First-principles data

Compound & Symmetry & Theory & Remark & Result \\
\hline
mawbyite (PbFe2(AsO4)2(OH)2) & - & r²SCAN+U & - & average spin moment ms per Fe site including the moments it induces 5 μB \\
RbUOsO6 & Imma & DFT-r2SCAN & - & average spin moment ms per Os site including the moments it induces 2.26 μB \\
monoclinic Sr4CrMoO8 & C2/m & DFT-r2SCAN & - & average spin moment ms per Cr site including the moments it induces 2.79 μB; average spin moment ms per Mo site including the moments it induces 0.97 μB \\
triclinic C24H24MnN6O4 & P-1 & r²SCAN+rVV10 & - & average spin moment ms per Mn site including the moments it induces 5 μB \\
trigonal SrVSeO6 & P-31c & DFT-r2SCAN & - & average spin moment ms per V site including the moments it induces 1 μB \\
Tl2MnScO6 & P1 & DFT-r2SCAN & - & average spin moment ms per Mn site including the moments it induces 4 μB \\
monoclinic CsMnInI4 & P21/m & r²SCAN+U+rVV10 & - & average spin moment ms per Mn site including the moments it induces 5 μB \\
Mn2SiF8 & C2/m & r²SCAN+U & - & average spin moment ms per Mn site including the moments it induces 5 μB \\
Na2MnCr2Se6 & C2/m & DFT-r2SCAN & - & average spin moment ms per Mn site including the moments it induces 3 μB; average spin moment ms per Cr site including the moments it induces 3 μB \\
Mg2VO4 & I41/amd & r²SCAN+U & - & average spin moment ms per V site including the moments it induces 1 μB \\
NiSeO3 & Pnma & r²SCAN+U & - & average spin moment ms per Ni site including the moments it induces 2 μB \\
monoclinic Na2Li2CoTeO6 & C2 & r²SCAN+U & - & average spin moment ms per Co site including the moments it induces 3 μB \\
monoclinic Ba4GdCo3O12 & Cm & r²SCAN+U & - & average spin moment ms per Gd site including the moments it induces 7 μB \\
SnNbF6 & C2/m & DFT-r2SCAN & - & average spin moment ms per Nb site including the moments it induces 1 μB \\
tetragonal BaLaIn & P4/nmm & DFT-r2SCAN & - & average spin moment ms per La site including the moments it induces 0.54 μB \\
monoclinic Pb2OsO5(OH) & Cm & DFT-r2SCAN & - & average spin moment ms per Os site including the moments it induces 0.90 μB \\
Mn3FeO8 & P63mc & DFT-r2SCAN & - & average spin moment ms per Mn site including the moments it induces 2.95 μB; average spin moment ms per Fe site including the moments it induces 3.86 μB \\
tetragonal NaMnInF6 & P42nm & r²SCAN+U & - & average spin moment ms per Mn site including the moments it induces 5 μB \\
EuHgGeSe4 & Ama2 & r²SCAN+U & - & average spin moment ms per Eu site including the moments it induces 6.98 μB \\
LaMn3Sc4O12 & Im-3 & r²SCAN+U & - & average spin moment ms per Mn site including the moments it induces 4 μB \\
monoclinic ScGa2MoO6 & C2/c & r²SCAN+U & - & average spin moment ms per Mo site including the moments it induces 3 μB \\
6H-perovskite Ba3TiIr2O9 & - & DFT-r2SCAN & - & average spin moment ms per Ir site including the moments it induces 0.99 μB \\
monoclinic SrLaFeRuO6 & Pc & r²SCAN+U & Some of its fitted couplings may be false, so none of these values can be relied on & average spin moment ms per Fe site including the moments it induces 5 μB; average spin moment ms per Ru site including the moments it induces 2 μB \\
orthorhombic Na2AgMnF8 & Cmmm & r²SCAN+U & - & average spin moment ms per Ag site including the moments it induces 1 μB; average spin moment ms per Mn site including the moments it induces 3 μB \\